crystal, space group, functional, result
Y3MgCo2, P4/mmm, r²SCAN+SOC, MAE density -0.13 MJ/m³; magnetic anisotropy energy (MAE) -0.053 meV per magnetic atom; spin-only saturation magnetization μ₀M_s 0.12 T
Na₂MgMn₂O₆, No. 148, r²SCAN+SOC, MAE density 0.10 MJ/m³; magnetic anisotropy energy (MAE) 0.037 meV per magnetic atom; spin-only saturation magnetization μ₀M_s 0.58 T
Co(SO₄)₂, No. 12, r²SCAN+SOC, MAE density 0.20 MJ/m³; magnetic anisotropy energy (MAE) 0.17 meV per magnetic atom
MnPd₄In₃, No. 123, r²SCAN+SOC, MAE density -0.082 MJ/m³; magnetic anisotropy energy (MAE) -0.069 meV per magnetic atom; spin-only saturation magnetization μ₀M_s 0.37 T